{"formula": "Hf6Co8Be15", "sg": "Fm-3m", "xc": "DFT-r2SCAN", "density [g/cm³]": 8.57, "energy above competing phases [meV/atom]": 43, "cohesive energy [eV/atom]": 4.86, "states at Fermi level [per eV per atom]": 0.42}
{"formula": "EuNiO3", "sg": "Pnma", "xc": "DFT-r2SCAN", "density [g/cm³]": 8.01, "energy above competing phases [meV/atom]": -65, "cohesive energy [eV/atom]": 5.24, "states at Fermi level [per eV per atom]": 0.34}
{"formula": "Sr2PO3F3", "sg": "Cc", "xc": "DFT-r2SCAN", "density [g/cm³]": 4.12, "energy above competing phases [meV/atom]": 24, "cohesive energy [eV/atom]": 5.48}
{"formula": "AuSnSe", "sg": "P213", "xc": "DFT-r2SCAN", "density [g/cm³]": 9.20, "energy above competing phases [meV/atom]": 35, "cohesive energy [eV/atom]": 3.34, "states at Fermi level [per eV per atom]": 0.23}